[HSE06 + spin-orbit coupling] BaPdAs2 in Cmcm, holes: absolute Seebeck coefficient S(T = 900 K) at doping level N = 1e+18 cm⁻³ = -1 μV/K, absolute Seebeck coefficient S(T = 900 K) at doping level N = 1e+19 cm⁻³ = -1 μV/K, absolute Seebeck coefficient S(T = 900 K) at doping level N = 1e+20 cm⁻³ = 0 μV/K, absolute Seebeck coefficient S(T = 900 K) at doping level N = 1e+21 cm⁻³ = 0 μV/K